r2SCAN + SOC predicts that AlTaS4 (space group P2/m) (remark: The undoped crystal's own electrons and holes change the coefficient by 10 μV/K or more up to 10¹⁸ per cm³ at 300 K, up to 10²⁰ at 600 K and up to 10²⁰ at 900 K, and the second set's often at heavier doping and lower temperature too. Those values, of which some even have their sign reversed, hang on the gap, and on giving electrons and holes the same relaxation time. r2SCAN usually makes a gap too narrow. HSE06 gives these bands a gap of 0.55 eV) has an intrinsic thermopower at 300 K of -170 uV/K, an intrinsic thermopower at 600 K of -120 uV/K and an intrinsic thermopower at 900 K of -87 uV/K.
DFT (r2SCAN) predicts that Sr2Cu4GaGe3 (space group P-4m2) has a reflection dip wavelength λ_dip of 430 nm and a reflectivity at the dip of 26 %.
HSE06 + SOC predicts that holes in Y3BiO7 (space group P-1) has an absolute Seebeck coefficient S(T = 600 K) at doping level N = 1e+18 cm⁻³ of 768 uV/K, an absolute Seebeck coefficient S(T = 600 K) at doping level N = 1e+19 cm⁻³ of 570 uV/K, an absolute Seebeck coefficient S(T = 600 K) at doping level N = 1e+20 cm⁻³ of 372 uV/K and an absolute Seebeck coefficient S(T = 600 K) at doping level N = 1e+21 cm⁻³ of 181 uV/K.
r2SCAN+D4 predicts that Ta9S (space group Amm2) has a bulk modulus of 206 GPa.
r2SCAN+rVV10 predicts that R-3m NaInSe2(10-14) on Pnma Sb2Se3(100), fit 2 has a work of separation (WoS) of 0.294 J m-2, a minimum interfacial distance of 2.92 Å and an interface dipole (ID) of 0.0355 eV.
hybrid DFT (HSE06) gives nickel zirconium oxide (NiZrO3) (space group R-3, No. 148) (+1.5% biaxial strain in the (10-10) plane) a calculated energy gap of 4.7 eV.
DFT (r2SCAN) predicts that 2H-WSe2 has a hole Fröhlich polaron binding energy of 1 meV and an electron Fröhlich polaron binding energy of 0.4 meV.
SOGGA predicts that Y substituting for La (9-fold site) in La4NiGa3 (space group Pmm2) (1 in 16) (remark: doubtful: it includes the strain energy of another functional's geometry) has a substitution energy of -0.2 eV.
DFT (r2SCAN) gives lanthanum silver silicide (LaAg3Si2) (space group C2/m, No. 12) an ε′(633 nm) of 2.5 and an imaginary dielectric function ε_2(633 nm) of 15.
r2SCAN+rVV10 gives ordered FrI0.5Br0.5 (space group R-3m, No. 166) a mean Fr Bader volume of 47.1 Å^3, a mean I Bader volume of 63.1 Å^3 and a mean Br Bader volume of 49.1 Å^3.
GAM predicts that the Sr-Mn-Sn compound SrMnSn (space group P4/nmm, No. 129) (at 0.5 GPa) has a calculated energy gap of 0.0 eV.
DFT (r2SCAN) gives CaAlAsO (space group P63mc, No. 186) a powder SHG coefficient of 3.47 pm/V, a maximum SHG coefficient d for parallel pump and harmonic polarizations of 4.14 pm/V and a Miller's ratio of 0.031 pm/V.
r2SCAN+rVV10 gives calcium lanthanum antimonide (CaLa3Sb4) (space group Pm-3m, No. 221) a reflection dip wavelength λ_dip of 600 nm and a reflectivity at the dip of 29 %.
DFT (r2SCAN) predicts that Lu2Mo3O12 (space group P-421m) has an energy offset between the first and second valence bands of 0.00 eV.
PBEsol+SOC predicts that thallium iron hydride (TlFeH6) (space group R-3, No. 148) (remark: not the ground state) has a largest atomic spin magnetic moment of 1.892 μ_B and a maximum magnitude of the site-projected orbital moment of 0.111 μ_B.
DFT (PBEsol) predicts that yttrium nickel phosphide (YNi4P2) (space group P42/mnm, No. 136) has a magnetization M of 0.0 μB per atom.
r2SCAN+D3(BJ) predicts that strontium lanthanum niobium oxide (Sr2LaNbO6) (space group I4/m, No. 87) has a formation energy of -3.3 eV/atom.
DFT (r2SCAN) predicts that barium copper silicide (Ba8CuSi16) (space group Pm, No. 6) has a C44 of 19.6 GPa, a C55 of 25.0 GPa, a C66 of 22.8 GPa, a C15 of 1.6 GPa, a C25 of 0.5 GPa and a C35 of 2.9 GPa.
r2SCAN+rVV10 predicts that potassium aluminum oxide (KAlO2) (space group Pbca, No. 61) has a calculated direct gap E_g,dir of 4.934 eV.
DFT (r2SCAN) gives titanium vanadium antimonide (TiVSb) (space group Pmmn, No. 59) a 400–700 nm absorption cross section per volume of a sphere in water in the small-particle limit of 14 μm²/μm³ and a 700–1350 nm absorption cross section per volume of a sphere in water in the small-particle limit of 4.2 μm²/μm³.
DFT (r2SCAN) predicts that Na5Eu4Si4O16F (space group I-4, No. 82) (at 300 K) has an a-axis κ_ph within one 100 nm crystallite of 0.90 W m-1 K-1, a grain-interior phonon thermal conductivity parallel to b at 100 nm grain size of 0.90 W m-1 K-1 and a single-grain lattice thermal conductivity κ_l (c axis, 100 nm grain) of 1.1 W m-1 K-1.
DFT (r2SCAN) predicts that sodium calcium osmium oxide (Na3Ca3OsO8) (space group R-3m, No. 166) has a magnetization of 0.055 T.
DFT (r2SCAN) gives the (010) facet of thallium copper hafnium sulfide (TlCuHfS3) (space group Cmcm, No. 63) (terminated by Tl over 2 S) an average surface stress (f_xx + f_yy)/2 (positive in tension) of -0.2 N/m.
DFT (r2SCAN) gives palladium platinum silicide (PdPt3Si8) (space group Pm-3m, No. 221) a volume of 16 Å³ per atom.